First-principles data

crystal	space group	method	net magnetic moment [μB per formula unit]
B2 HfRu	Pm-3m, #221	DFT-PBE	0.00
Cr2Se2IBr	Pmm2, #25	r2SCAN+rVV10	6.0
NaVMo2Se6	P63/mcm, #193	DFT (r2SCAN)	0.00
La9ScIn2	P4/mmm, #123	DFT (r2SCAN)	0.00